orthorhombic lead aluminate in Ama2
functional: vdW-DF3-opt2
ΔH_f: -2.6 eV/atom

cubic YPd₂Cd in Fm3̄m
functional: DFT-PBEsol
ΔH_f: -0.7 eV/atom